Calculated properties

compound & space group & theory & result \\
\hline
Hf$_{11}$Ge$_{2}$N$_{10}$ & R$\bar{3}$m & r2SCAN & unit cell volume (hexagonal axes) 866.0 Å³; number of formula units Z 3 \\
NiCo$_{2}$PdGe$_{4}$ & Pm & PBEsol & unit cell volume 108.7 Å³; number of atoms in the cell 8 \\